First-principles data

## triclinic C16H13N3O4 (No. 2)
hybrid DFT (HSE06) results
calculated least direct gap: 2.65 eV
calculated band gap with spin-orbit coupling: 2.61 eV

## monoclinic Bi2AcNa3Se6 (No. 12)
hybrid DFT (HSE06) results
calculated least direct gap: 2.82 eV
calculated band gap with spin-orbit coupling: 1.94 eV
calculated least direct gap with spin-orbit coupling: 2.13 eV

## monoclinic Sc2Br3 (No. 12)
r2SCAN+rVV10 results
calculated least direct gap: 0.92 eV

## tetragonal TiSr3O5 (No. 140)
hybrid DFT (HSE06) results
calculated least direct gap: 4.60 eV
calculated band gap with spin-orbit coupling: 4.60 eV

## rhombohedral LuOBr (No. 166)
hybrid DFT (HSE06) results
calculated least direct gap: 5.16 eV
calculated band gap with spin-orbit coupling: 4.86 eV
calculated least direct gap with spin-orbit coupling: 4.96 eV

## tetragonal BeCu2SiS4 (No. 121)
DFT (r2SCAN) results
calculated least direct gap: 2.00 eV

## monoclinic NbSrRbO4 (No. 11)
hybrid DFT (HSE06) results
calculated least direct gap: 5.65 eV
calculated band gap with spin-orbit coupling: 5.63 eV

## orthorhombic ThC2N4 (No. 70)
hybrid DFT (HSE06) results
calculated least direct gap: 4.54 eV

## orthorhombic PtCo2Cs2Se4 (No. 69)
hybrid DFT (HSE06) results
calculated least direct gap: 1.95 eV
calculated band gap with spin-orbit coupling: 1.79 eV

## trigonal GeIBr (No. 164)
HSE06+D3 results
calculated least direct gap: 2.82 eV
calculated band gap with spin-orbit coupling: 2.68 eV
density: 4.93 g/cm³
energy above competing phases: 11 meV/atom

## Zn2SnSiN4 (I-4)
GW (G0W0@r2SCAN) results
calculated least direct gap: 3.06 eV
quasiparticle weight at valence top: 0.77
quasiparticle weight at conduction bottom: 0.81
calculated band gap with spin-orbit coupling: 2.95 eV
calculated least direct gap with spin-orbit coupling: 3.06 eV

## monoclinic MoSnCa2O6 (No. 14)
hybrid DFT (HSE06) results
calculated least direct gap: 1.76 eV

## YBiTiO5 (Pnma)
HSE06+D3 results
calculated least direct gap: 3.90 eV
calculated band gap with spin-orbit coupling: 3.24 eV
density: 6.47 g/cm³
energy above competing phases: 46 meV/atom

## tetragonal Bi4Na3O4Cl7 (No. 139)
hybrid DFT (HSE06) results
calculated least direct gap: 3.23 eV

## monoclinic C19H16ClRh (No. 5)
hybrid DFT (HSE06) results
calculated least direct gap: 3.08 eV
calculated band gap with spin-orbit coupling: 3.04 eV

## monoclinic Ba2CN2Br2 (No. 12)
r2SCAN+rVV10 results
calculated least direct gap: 4.41 eV

## KCuO2 (Cmcm)
DFT (r2SCAN) results
calculated least direct gap: 1.68 eV

## orthorhombic Ni7UO16B4 (No. 58)
hybrid DFT (HSE06) results
calculated least direct gap: 2.32 eV
calculated band gap with spin-orbit coupling: 2.18 eV

## orthorhombic MgCaBaSb2 (No. 36)
hybrid DFT (HSE06) results
calculated least direct gap: 1.05 eV
calculated band gap with spin-orbit coupling: 0.64 eV
calculated least direct gap with spin-orbit coupling: 0.96 eV

## orthorhombic HfAg2K2S4 (No. 21)
hybrid DFT (HSE06) results
calculated least direct gap: 3.30 eV
calculated band gap with spin-orbit coupling: 2.81 eV
calculated least direct gap with spin-orbit coupling: 3.28 eV

## TlSrVO4 (P212121)
hybrid DFT (HSE06) results
calculated least direct gap: 4.46 eV
calculated band gap with spin-orbit coupling: 4.20 eV
calculated least direct gap with spin-orbit coupling: 4.33 eV

## orthorhombic LaO4N (No. 59)
hybrid DFT (HSE06) results
calculated least direct gap: 4.27 eV
calculated band gap with spin-orbit coupling: 4.22 eV

## monoclinic VSrSi2O6 (No. 15)
hybrid DFT (HSE06) results
calculated least direct gap: 3.48 eV

## Ba2AlTiTe5 (Cmc21)
hybrid DFT (HSE06) results
calculated least direct gap: 1.70 eV
calculated band gap with spin-orbit coupling: 1.69 eV

## trigonal BaSiTeO6 (No. 149)
hybrid DFT (HSE06) results
calculated least direct gap: 5.50 eV
calculated band gap with spin-orbit coupling: 5.29 eV
calculated least direct gap with spin-orbit coupling: 5.49 eV

## triclinic N3H12LiSn4F12 (No. 1)
HSEsol results
calculated least direct gap: 4.92 eV
calculated band gap with spin-orbit coupling: 4.91 eV
density: 3.20 g/cm³
energy above competing phases: 8 meV/atom

## orthorhombic UCsTeO6 (No. 74)
DFT (r2SCAN) results
calculated least direct gap: 0.85 eV
calculated band gap with spin-orbit coupling: 0.74 eV

## chalcopyrite CdSiAs2
BEEF-vdW results
calculated least direct gap: 0.37 eV
lab value: band gap 1.55 eV (chalcopyrite, at Γ)

## orthorhombic RePb2O4 (No. 55)
hybrid DFT (HSE06) results
calculated least direct gap: 1.36 eV

## triclinic C10H8F3LiN4O (No. 2)
hybrid DFT (HSE06) results
calculated least direct gap: 4.54 eV
calculated band gap with spin-orbit coupling: 4.52 eV

## hexagonal SnFrP (No. 186)
hybrid DFT (HSE06) results
calculated least direct gap: 0.76 eV
calculated band gap with spin-orbit coupling: 0.70 eV
calculated least direct gap with spin-orbit coupling: 0.75 eV

## tetragonal Mn4Nd8Ba5O21 (No. 87)
hybrid DFT (HSE06) results
remark: 4f levels left out
calculated least direct gap: 3.08 eV